Crystal & Symmetry & System & Functional & Isotropic part of the surface stress tensor (positive for tension) [N/m] \\
\hline
Au$_{2}$BaP$_{4}$ & Fddd, orthorhombic & (013) face, top layer P, then P and BaAu$_{2}$ & r2SCAN & 0.4 \\
Cd$_{2}$OS & I-42d, tetragonal & (110) face, top layer Cd, then OS & r2SCAN & -0.2 \\
CrBaS$_{2}$ & P4/nmm, tetragonal & (101) face, top layer Ba, then S & r2SCAN & -1.0 \\
Hg$_{2}$GeSiAs$_{4}$ & I-4, tetragonal & (110) face, top layer a half-occupied layer of HgGe, then As & r2SCAN+rVV10 & 0.7 \\
CaPt4Au & F-43m & (110) surface, ending in half a plane of Pt over CaPt2Au & r2SCAN & 1.0 \\
rock-salt yttrium arsenide & - & (100) face, top layer YAs, then YAs & r2SCAN & 1.4 \\
CaIr2Ge2 & I4/mmm & (101) surface, ending in Ge over Ir & r2SCAN & -0.7 \\
Bi2PdO4 & P4/ncc & (111) surface, ending in half a plane of Bi over O, O, BiPdO, O, half a plane of Bi and O & r2SCAN & 0.8 \\
Zn$_{2}$MgLa & Fm-3m, cubic & (100) face, top layer a half-occupied layer of Zn, then LaMg & r2SCAN & 0.9 \\
wurtzite indium phosphide & - & (11-20) face, top layer InP, then InP & r2SCAN+rVV10 & 0.4 \\
Ni$_{3}$P (trinickel phosphide) & Cmcm, orthorhombic & (001) face, top layer a half-occupied layer of NiP, then Ni & r2SCAN & 1.9 \\
Sr$_{6}$Ge$_{5}$N$_{2}$ & Pmmn, orthorhombic & (001) face, top layer 2 Sr, then Ge & r2SCAN & 0.7 \\